Simulation summary

Compound, Space group, System, experiment, Theory, Remark, Result
InSb2Te4 (0001) surface, No. 166, "top layer Te, then Sb", -, r2SCAN+rVV10, -, surface energy 0.17 J/m^2
zirconium tungsten oxide (ZrW4O12), No. 139, -, -, r2SCAN+U, -, E_hull 111 meV atom⁻¹; density 7.83 g/cm^3
palladium niobium selenide (PdNb2Se6), No. 12, -1% (100) biaxial strain, -, SG4, -, electronic density of states near the Fermi level (within about 0.2 eV) 0.229 states/eV per atom
Fm-3m Pt(111) on Cmcm BaZnOS(010), -, -, -, r2SCAN+rVV10, -, shortest distance across the interface 2.29 Å; interface dipole (ID) 1.50 eV
MgSb2SiTe6, Pm, no spin, -, r2SCAN+rVV10, -, average volume per atom 32.1 Å3/atom
intermetallic Sr2Ir2Al, No. 15, -, -, DFT (r2SCAN), -, CIELAB lightness L* 73; CIELAB red-green coordinate a* 0.00; b* value 0.00; CIELAB chroma C* 0.00
nickel bismuth sulfide (Ni2BiS), No. 122, -, -, DFT (r2SCAN), -, reflectance at a wavelength of 450 nm 53 %; reflectance at a wavelength of 550 nm 54 %; reflectance at a wavelength of 633 nm 58 %; reflectance at a wavelength of 650 nm 59 %
Ba3SbBO3, P63/mmc, -, -, DFT (r2SCAN), -, electronic band gap at the r2SCAN level without SOC 1.92 eV
RbKSiOSeS, P-1, -, -, r2SCAN+rVV10, -, magnitude of the K quadrupole coupling constant 2.41 MHz; highest nuclear quadrupole resonance frequency of potassium 1.34 MHz; principal EFG component Vzz at the Si site 3.45 ×10²¹ V/m²; silicon electric field gradient (EFG) asymmetry parameter 0.37; principal EFG component Vzz at the O site 6.46 ×10²¹ V/m²; oxygen electric field gradient (EFG) asymmetry parameter 0.80
AsAu2S4Zn, No. 121, -, -, DFT-PBEsol, -, formation enthalpy -0.07 eV atom⁻¹
intermetallic Ni13In9, No. 12, -, -, DFT (r2SCAN), -, average QTAIM atomic volume of Ni 13.1 Å³; average QTAIM atomic volume of In 16.5 Å³
TiB2 deposited on Si(100), -, -, -, r2SCAN with HSE06 band edges, this method failed its lab check, n-type Schottky barrier 0.38 eV; p-type Schottky barrier 0.74 eV
intermetallic ZrCo4Ga, No. 216, -, -, DFT (r2SCAN), -, DOS at the Fermi level 1.41 per eV per atom
cubic BaZrO3(100) on a cubic LaP(100) substrate, -, -, -, r2SCAN+rVV10 with HSE06 band edges, -, VBO (BaZrO3 relative to LaP) -3.46 eV; CBO (BaZrO3 relative to LaP) 1.15 eV
Ag2Mg2O6Te, No. 12, -, -, DFT (r2SCAN), without LO-TO splitting, top zone-centre optical mode 685 cm-1
bismuth sulfide (BiS2), No. 12, -, -, r2SCAN+rVV10, -, avg. Bader charge (Bi) 1.35 e; avg. Bader charge (S) -0.67 e
rubidium sodium iron bromide (Rb2NaFeBr6), No. 71, 120° spin spiral, -, DFT-PBEsol, -, net magnetic moment μ 0.00 Bohr magnetons per atom
A15 SiV3, No. 223, -, formation enthalpy -36 kcal/mol (298 K), revPBE, -, formation enthalpy -0.45 eV atom⁻¹
ZnGa2Te2S2, C2, -, -, r2SCAN+rVV10, -, bulk modulus 45 GPa
TmTa2N4, Cmcm, -, -, DFT (r2SCAN), -, degree of cancellation of the positive thermal expansivity contribution by negative-γ phonon modes at T = 300 K (r2SCAN meta-GGA) 0.00 %; fully quasi-harmonic mean linear thermal expansivity at T = 300 K computed with r2SCAN 7.7 ppm/K
LaOS, No. 64, -, -, evGW0@PBEsol, -, E_onset (α = 10 μm⁻¹) 5.679 eV; power reflection coefficient at 589 nm 13.53 %; optical constant n at 589 nm 2.163; k (589 nm) 0.000; optical constant n at 193 nm 2.966; k (193 nm) 0.492
Ba3C4MgN8, No. 166, -, -, revTPSS, -, harmonic mean of the directional hole effective masses 1.117 m_0
Li2C6H4O8S2·2H2O, No. 2, -, -, r2SCAN+rVV10, -, hole density-of-states effective mass 12 m_0; effective density of states in the valence band at 300 K 1e+21 per cm³; splitting of the top two valence bands 1.08 eV
CeAu3Al7, R-3c, -, -, DFT (r2SCAN), "metallic, and in good metals electrons carry most of the heat", Pugh's ratio B/G 1.52; longitudinal speed of sound 5.15 km/s; shear wave velocity 3.05 km/s; vm 3.38 km/s; Debye temperature TD 382 K; theoretical minimum κL 0.90 W/mK
cesium copper mercury bromide (Cs2CuHgBr6), No. 139, -, -, hybrid DFT (HSE06), -, calculated band gap Eg 1.59 eV
rubidium zirconium arsenide (Rb2ZrAs2), No. 132, -, -, r2SCAN+rVV10, -, formation enthalpy -0.77 eV atom⁻¹
amorphous Si4O5N2, -, "Ge on Si's site, mean over sites", -, hybrid DFT (HSE06), this method missed its lab check in oxides; a learned potential made the glass; HSE06 spreads holes too much in silica; often inside a band, "vertical defect level above Ev, charge state -1 to -2 5.68 eV; vertical charge transition level below the CBM, charge -1 to -2 -0.14 eV"
Sc3ZnAl2, P4/mmm, -1.5% biaxial strain in the (110) plane, -, HSEsol, -, calculated band gap Eg 0.00 eV
vanadium indium oxide (VInO2), No. 166, -, -, DFT-PBEsol, -, softest optical mode frequency at q = 0 (negative if unstable) 52.13 cm-1
"amorphous aluminum scandium lanthanum oxide (Sc/(Al+Sc+La) = 0.12, La/(Al+Sc+La) = 0.08)", -, -, -, r2SCAN+rVV10, a learned potential made the glass; this method failed its lab check; its conductivities tend to be low, Allen–Feldman thermal conductivity κAF at T = 100 K 0.487 W/mK; Allen–Feldman thermal conductivity κAF at T = 150 K 0.753 W/mK; Allen–Feldman thermal conductivity κAF at T = 200 K 0.954 W/mK; Allen–Feldman thermal conductivity κAF at T = 250 K 1.10 W/mK; Allen–Feldman thermal conductivity κAF at T = 400 K 1.35 W/mK; Allen–Feldman thermal conductivity κAF at T = 500 K 1.43 W/mK
magnesium zirconium chloride (MgZrCl6), No. 163, T = 300 K, -, r2SCAN+rVV10, -, lattice thermal conductivity 1.8 W/mK; isotope-pure lattice thermal conductivity (LTC) 1.8 W/mK; lattice thermal conductivity including grain-boundary scattering (100 nm grains) 1.4 W/mK; lattice thermal diffusivity 1.2 mm²/s; volumetric heat capacity at constant volume 1.50 MJ/(m³ K); heat-capacity-weighted mean anharmonic linewidth relative to frequency (%) 3.5
gold gallium antimonide (Au4GaSb), No. 2, -, -, DFT (r2SCAN), -, plasma frequency 6.99 eV; r.m.s. Fermi speed 10.3 ×10⁵ m/s; λ × ρ0 10.9 ×10⁻¹⁶ Ω m²; minimum plasma frequency 6.46 eV; maximum Drude plasma frequency 7.46 eV; ρ0λ along the best axis 9.68 ×10⁻¹⁶ Ω m²